Computed values

| crystal | space group | system | theory | remark | result |
|---|---|---|---|---|---|
| Zn5Ga8Al | I-4 | - | DFT-r2SCAN | - | unscreened free-carrier plasma energy ħω_p 5.18 eV; minimum unscreened ħω_p over polarizations 5.05 eV; position of the lowest plasmon resonance 13.60 eV; plasmonic FOM (−Re ε/Im ε) at 633 nm 0.92; opaque-surface solar absorptance α_sol 20 %; luminous transmittance T_lum for a 10 nm thin film 8 % |
| LiNbO3-type magnesium metastannate | - | - | DFT-HSE06 | doubtful: it includes the strain energy of another functional's geometry | formation energy per atom -2.18 eV/atom |
| ScTi2Mo | P4/mmm | - | DFT-r2SCAN | - | mean imaginary part of the interband dielectric function from 800 to 2500 nm 36 |
| BN | - | As migration by the interstitial mechanism, zinc-blende, charge +5 | CCSD(T) embedded in RPA+ | In r2SCAN a form with the displaced host atom further from the guest, or the host further rearranged, lies up to 1.0 eV below the lowest compact form; this method missed its lab check | three-dimensional diffusion barrier 7.47 eV |
| CaRh2B2 | Fddd | - | DFT-r2SCAN | - | formation energy per atom -0.70 eV/atom |
| stannite-type copper magnesium tin sulfide | - | N(S) | DD-RSH-CAM | - | acceptor ionization energy (0/-1) 1.49 eV; (0/-1) defect level below the bottom of the conduction band 0.59 eV |
| NbWSi | Pnma | - | DFT-r2SCAN | - | N(EF) 0.56 per eV per atom |
| K2BaF4 | I41/amd | (001) surface | DFT-r2SCAN | may be polar | specific surface energy 0.77 J/m^2 |
| Zr2Ni2InSb | I-42d | - | DFT-r2SCAN | - | averaged LO-phonon energy ELO 31 meV |
| Mg15CdC8 | F-43m | - | r2SCANh | - | total magnetic moment per atom 0.00 μ_B/atom |
| Sr2CaS3 | Immm | - | DFT-HSE06 | - | calculated Eg (direct) 3.90 eV; calculated band gap in the presence of spin-orbit coupling 3.38 eV |
| MgZn5Ga6 | P2/m | - | DFT-r2SCAN | - | number of 3d electrons per zinc atom in filled states 10; centroid of the occupied Zn 3d PDOS (EF = 0) -7.84 eV; number of 4s electrons per gallium atom in filled states 1.4; centroid of the occupied Ga 4s PDOS (EF = 0) -6.13 eV; number of 4p electrons per gallium atom in filled states 2.6; centroid of the occupied Ga 4p PDOS (EF = 0) -4.14 eV |
| germanium selenide (GeSe) | R-3m | - | r2SCAN+D4 | - | modulus of rigidity 20 GPa; modulus of elasticity 49 GPa |
| CaPd5Sb3 | Cmcm | - | DFT-r2SCAN | - | unscreened free-carrier plasma energy ħω_p 2.76 eV; minimum unscreened ħω_p over polarizations 2.18 eV; position of the lowest plasmon resonance 14.06 eV; plasmonic FOM (−Re ε/Im ε) at 633 nm 0.41; opaque-surface solar absorptance α_sol 41 %; luminous transmittance T_lum for a 10 nm thin film 33 % |
| Ti3NbCo4 | R-3m | - | DFT-PBEsol | - | average DOS within approximately ±0.2 eV of the Fermi level 0.999 states/eV per atom; spin polarisation near the Fermi level 5.05 %; max. atomic spin moment ms 0.330 μB |
| CaCu2O4 | I41/a | neutral V(O), μ_O at the O-rich limit | DFT-r2SCAN | - | unrelaxed E_form 2.72 eV |
| Na2HgSe2 | I4/mmm | biaxially strained by -0.8% in the (001) plane | DFT-PBEsol | - | atomic volume 28.7 Å³/atom |
| silver metaborate (AgBO2) | I-42d | - | DFT-r2SCAN | - | strongest IR peak position 641 cm^-1; highest infrared intensity among the vibrational modes 1372 km/mol; infrared intensity sum 4186 km/mol; maximum polar-mode LO frequency ωLO 999 cm^-1 |
| X2-scandium oxyorthosilicate | - | - | DFT-r2SCAN | - | elastic tensor component C11 275 GPa; elastic tensor component C12 106 GPa; elastic tensor component C13 112 GPa; elastic tensor component C22 273 GPa; elastic tensor component C23 64.2 GPa; elastic tensor component C33 161 GPa |
| huntite-type YGa3(BO3)4 | R32 | at 300 K | DFT-r2SCAN | - | lattice thermal conductivity (kL) 5.1 W m-1 K-1; κL (isotopically pure) 5.2 W m-1 K-1; polycrystalline lattice thermal conductivity (100 nm grain size) 4.1 W m-1 K-1; phonon thermal diffusivity Dph 1.9 mm²/s; volumetric heat capacity at constant volume 2.69 MJ/(m³ K); heat-capacity-weighted relative anharmonic linewidth (% of phonon frequency) 1.9 |
| La3Rh2PtSn3 | P-62m | - | vdW-DF2 | - | average DOS within approximately ±0.2 eV of the Fermi level 0.624 states/eV per atom |
| beta-gallium oxyhydroxide | - | holes | r2SCAN + spin-orbit coupling | - | Seebeck coefficient at 900 K and a carrier concentration of 1e+18 cm⁻³ 882 μV/K; Seebeck coefficient at 900 K and a carrier concentration of 1e+19 cm⁻³ 684 μV/K; Seebeck coefficient at 900 K and a carrier concentration of 1e+20 cm⁻³ 486 μV/K; Seebeck coefficient at 900 K and a carrier concentration of 1e+21 cm⁻³ 293 μV/K |
| CoPt7 | Fm-3m | biaxially strained by -1% in the (001) plane | MEAM (force field) | - | E_strained − E_unstrained 2.306 meV per atom; mean biaxial stress (tension positive) -2.581 GPa |
| NbIrLi | P-62m | constrained to the NbIrZn lattice | DFT-r2SCAN | doubtful | average DOS within approximately ±0.2 eV of the Fermi level 0.785 states/eV per atom |